{"compound": "WMoS4", "space_group": "Amm2", "system": "Mo vacancy", "method": "r2SCAN+rVV10 with HSE06 band edges", "remark": "further charges may be stable", "ZPL for capture of a valence-band hole (initial charge state -2) [eV]": 0.87, "Franck–Condon relaxation energy on hole trapping by the -2 charge state [eV]": 0.05, "photoluminescence peak energy for radiative recombination of a valence-band hole with the defect in charge state -2 [eV]": 0.82, "PL band width W(300 K) for hole capture by the -2 state [eV]": 0.12}
{"compound": "CdZnS2", "space_group": "P-4m2", "system": "at 1.5 GPa", "method": "PBEsol on HSE06 bands + SOC", "mean mobility of electrons over crystal directions at 300 K [cm²/Vs]": 427.0, "mobility of electrons within the basal plane at T = 300 K [cm²/Vs]": 426.3, "electron mobility (∥ c, 300 K) [cm²/Vs]": 428.5, "300 K hole mobility μp, avg. over crystal directions [cm²/Vs]": 47.70, "μh (⊥ c, 300 K) [cm²/Vs]": 49.06, "μh along c at 300 K [cm²/Vs]": 44.98}
{"compound": "apatite-type Ba5Os3O15Cl", "system": "for T = 300 K", "method": "r2SCAN", "frequency at 50% cumulative lattice thermal conductivity [1/cm]": 29, "frequency at 90% cumulative lattice thermal conductivity [1/cm]": 130}
{"compound": "monoclinic bismuth(III) selenide", "space_group": "No. 12", "system": "(40-1) surface, Se-terminated, with Bi, Se, Bi and Se beneath, from the bulk band edges", "method": "r2SCAN+rVV10", "surface ionization potential [eV]": 5.19}
{"compound": "tetragonal Mg2CuGaSe4", "space_group": "No. 82", "system": "pressurized to 2 GPa", "method": "HSE06", "calculated minimum direct band gap [eV]": 2.389, "median photon energy hν for optical transitions [eV]": 6.897}
{"compound": "rhombohedral Mo2AuC", "space_group": "No. 166", "method": "PBEsol", "remark": "without LO-TO splitting", "highest-frequency Γ mode without LO–TO splitting [1/cm]": 663}
{"compound": "orthorhombic La3YAu2", "space_group": "No. 26", "method": "r2SCAN", "unscreened Drude plasma energy [eV]": 2.58, "smallest principal Drude plasma energy ħω_p [eV]": 1.93, "lowest plasmon frequency [eV]": 11.23, "−Re(ε)/Im(ε) at a wavelength of 633 nm": 0.32, "solar absorptance αs (opaque) [%]": 40, "T_vis of a 10 nm film [%]": 25}
{"compound": "trigonal K2Pt(SH)6", "space_group": "No. 147", "method": "r2SCAN+rVV10", "average Bader charge of K [e]": 0.85, "average Bader charge of Pt [e]": 0.58, "average Bader charge of H [e]": -0.01, "average Bader charge of S [e]": -0.37}